DFT results

Calculations on NaAg₃Bi₂Ni₄V₆O₂₄ (I2₁2₁2₁, no. 24) with Boltzmann equation in r²SCAN+U yield a relative coherence contribution to the lattice thermal conductivity at 300 K (r2SCAN+U) of 73 % and a mean relative phonon linewidth at 300 K (r2SCAN+U) of 5.6 %.